DFT results

| Formula | Symmetry | Method | Result |
|---|---|---|---|
| Ca2SiSe4 | Pnma | r²SCANh | volume of the conventional unit cell 793.5 Å³; number of atoms in the cell 28 |
| Ba₂PbTiO₆ | P4/mmm, #123 | DFT-PBEsol | volume of the conventional unit cell 143.4 Å³; number of formula units Z 1 |
| wurtzite SnC | P63mc | DFT-PBEsol | volume of the conventional unit cell (Z = 2) 63.57 Å³ |
| wolframite-type MgMoO₄ | - | DFT-PBEsol | volume of the conventional unit cell (12 atoms) 130.1 Å³ |